{"formula": "C10H8Cl2AgI2N2", "sg": "P-1, triclinic", "xc": "rVV10", "unit cell volume [Å³]": 342.4, "number of atoms in the cell": 25, "volume per atom [Å³]": 13.70}
{"formula": "Cs2CuAuCl2Br4", "sg": "I4/mmm, tetragonal", "xc": "r2SCAN meta-GGA", "unit cell volume [Å³]": 632.1, "number of atoms in the cell": 20}
{"formula": "V3N", "sg": "P6322, hexagonal", "xc": "r2SCAN meta-GGA", "unit cell volume (Z = 2) [Å³]": 90.86}
{"formula": "HgIBr", "sg": "Cmc21", "xc": "r2SCAN+rVV10", "unit cell volume [Å³]": 427.9, "number of formula units Z": 4}
{"formula": "K2CdF2Cl2", "sg": "P4/mmm, tetragonal", "xc": "r2SCAN+D3(BJ)", "unit cell volume (Z = 1) [Å³]": 175.6, "volume per atom [Å³]": 25.09}
{"formula": "BaSr2Sb2", "sg": "P-3m1, trigonal", "xc": "PET-OMAD-S (machine-learned potential)", "unit cell volume (Z = 1) [Å³]": 195.3}
{"formula": "GaTi2SiN5", "sg": "P21/c, monoclinic", "xc": "r2SCAN meta-GGA", "unit cell volume (Z = 8) [Å³]": 817.2}
{"formula": "LaGeTe", "sg": "I4/mmm, tetragonal", "xc": "DFT (PBE)", "unit cell volume [Å³]": 343.7, "number of formula units Z": 4}
{"formula": "Y2CoGa8", "sg": "P4/mmm, tetragonal", "xc": "r2SCAN meta-GGA", "unit cell volume (Z = 1) [Å³]": 195.0}
{"formula": "Li6HgSn", "sg": "R-3m, rhombohedral", "xc": "r2SCAN meta-GGA", "unit cell volume (hexagonal axes) [Å³]": 421.2, "number of formula units Z": 3}
{"formula": "MoCo2Al", "sg": "Fm-3m, cubic", "xc": "DFT-LDA", "unit cell volume (16 atoms) [Å³]": 190.9}
{"formula": "Pb2CdNSb", "sg": "P4/mmm, tetragonal", "xc": "OFR2", "unit cell volume [Å³]": 117.9, "number of formula units Z": 1}